DFT results

[r2SCAN+rVV10] PbS2 (lead sulfide) [Pnnm, no. 58] (remark: has imaginary modes): most imaginary phonon frequency = -69 cm⁻¹, max. phonon frequency = 490 cm⁻¹
[r2SCAN+U] BiNiF5 (bismuth nickel fluoride) [C2/c, no. 15] (remark: has imaginary modes): most imaginary phonon frequency = -22 cm⁻¹, max. phonon frequency = 581 cm⁻¹, frequency of the uppermost LO branch as q → 0 = 572 cm⁻¹
[r2SCAN+U] inverse spinel Ga2NiO4 [Imma, no. 74] (remark: has imaginary modes): most imaginary phonon frequency = -106 cm⁻¹, max. phonon frequency = 709 cm⁻¹